Calculated properties

When Ga3Cu3SiSe8 in P-4 is calculated with PET-OMAD-S (machine-learned potential), the unit cell volume is 329.2 Å³ and the number of formula units Z is 1.

When Ta2Cd2O7 in Fd-3m is calculated with PET-OMat-S+D3(BJ) (machine-learned potential), the unit cell volume is 1143 Å³ and the number of formula units Z is 8.

We ran r2SCAN meta-GGA on Ba5N2S2 in C2/m and found that its unit cell volume (18 atoms) is 540.2 Å³ and its volume per atom is 30.01 Å³.

We ran PET-OMat-S (machine-learned potential) on ordered Zn2Sn0.25Si0.25Ge0.5 in I4/mmm and found that its unit cell volume (24 atoms) is 458.0 Å³.

When ordered Ga0.5Al0.5P0.25Sb0.25As0.5 in Pm is calculated with WC, the unit cell volume is 189.3 Å³ and the number of atoms in the cell is 8.

We ran r2SCAN meta-GGA on Sn2CaO5 in C2/c and found that its unit cell volume is 450.3 Å³ and its number of formula units Z is 4.

When Pt6CrNb in P-6m2 is calculated with MACE-MPA-0 (machine-learned potential), the unit cell volume is 124.2 Å³ and the number of formula units Z is 1.

We ran r2SCAN meta-GGA on InCsO2 in P63/mmc and found that its unit cell volume (8 atoms) is 135.7 Å³.

When AlTi3Ag3Co in C222 is calculated with MACE-MPA-0 (machine-learned potential) (remark: doubtful: it relaxed to a cell whose proportions differ from the given one's by over 8%), the unit cell volume (Z = 2) is 256.8 Å³.

When HgPd5Se in P4/mmm is calculated with PET-MAD-S 1.6 (machine-learned potential), the unit cell volume is 116.0 Å³, the number of formula units Z is 1 and the volume per atom is 16.57 Å³.

When CrRb3S4 in Cmc21 is calculated with r2SCAN meta-GGA, the unit cell volume (Z = 4) is 997.8 Å³.

When RhNiAgRu3 in Amm2 is calculated with DFT (PBEsol), the unit cell volume (12 atoms) is 163.2 Å³ and the volume per atom is 13.60 Å³.

When inverse spinel SnMg2O4 in Imma is calculated with r2SCAN meta-GGA, the unit cell volume is 323.1 Å³, the number of atoms in the cell is 28 and the volume per atom is 11.54 Å³.

We ran r2SCAN+rVV10 on ordered KTe0.5Se1.5 in P21/c and found that its unit cell volume (24 atoms) is 828.0 Å³ and its volume per atom is 34.50 Å³.

We ran vdW-DF-cx on Sr2Cu3O5 in Cmmm and found that its unit cell volume is 260.8 Å³, its number of atoms in the cell is 20 and its volume per atom is 13.04 Å³.

We ran r2SCAN+rVV10 on IrSb2O5 in C2/c and found that its unit cell volume (64 atoms) is 777.0 Å³ and its volume per atom is 12.14 Å³.

When AlLaO in P4/nmm is calculated with MACE-MPA-0 (machine-learned potential), the unit cell volume is 133.0 Å³ and the number of formula units Z is 2.

When NiPd3FeMn3 in Imm2 is calculated with PET-OMat-S (machine-learned potential) (remark: not the ground state), the unit cell volume is 226.0 Å³ and the number of atoms in the cell is 16.

When Al2WO6 in Pbcn is calculated with r2SCAN meta-GGA, the unit cell volume is 341.6 Å³, the number of atoms in the cell is 36 and the volume per atom is 9.490 Å³.

We ran DFT (PBE) on NiCaCl3 in Pm-3m and found that its unit cell volume (5 atoms) is 104.1 Å³.

We ran r2SCAN meta-GGA on SnRhCoZr in F-43m and found that its unit cell volume is 263.5 Å³ and its number of formula units Z is 4.

We ran r2SCAN meta-GGA on ReLi2O4 in Cmce and found that its unit cell volume (Z = 4) is 285.9 Å³.

We ran HSEsol on LiBaB9O15 in R-3c and found that its unit cell volume (hexagonal axes, 156 atoms) is 1764 Å³.

When HgZn2Te3 in I212121 is calculated with r2SCAN meta-GGA, the unit cell volume is 665.4 Å³ and the number of atoms in the cell is 24.

When Ag5Os4Re5Hf12 in Cmmm is calculated with r2SCAN meta-GGA, the unit cell volume (52 atoms) is 919.9 Å³.

We ran DFT (PBEsol) on YB2C4 in Cmcm and found that its unit cell volume (Z = 4) is 304.9 Å³.

We ran DFT (PBE) on CsCl-type CaPd in Pm-3m and found that its unit cell volume is 44.33 Å³, its number of formula units Z is 1 and its volume per atom is 22.16 Å³.

When Sc3Al2N5 in Immm is calculated with PET-OMAD-S (machine-learned potential), the unit cell volume is 201.2 Å³ and the number of formula units Z is 2.

We ran DFT (PBE) on VTaB4 in P6/mmm and found that its unit cell volume is 51.24 Å³ and its number of atoms in the cell is 6.

We ran EAM (force field) on Au2AgPt in P2/m and found that its unit cell volume is 195.0 Å³, its number of formula units Z is 3 and its volume per atom is 16.25 Å³.

When MnFeAlGaF10 in Cm is calculated with DFT (PBE), the unit cell volume is 363.3 Å³ and the number of atoms in the cell is 28.

We ran HSE06 hybrid DFT on GaTlO2 in I-42d and found that its unit cell volume (Z = 4) is 259.2 Å³.